DFT results

Cd2SnGeN4(010) (No. 31); the study of adsorption in HSE06 (starting from r²SCAN+rVV10's structures); adsorption energy of O by HSE06: 2.34 eV; adsorption energy of S by HSE06: -0.09 eV; adsorption energy of O less that of S by HSE06: 2.43 eV
Nb3Tc(110) (No. 225); the study of adsorption in HSE06 (starting from r²SCAN's structures); adsorption energy of O by HSE06: -2.184 eV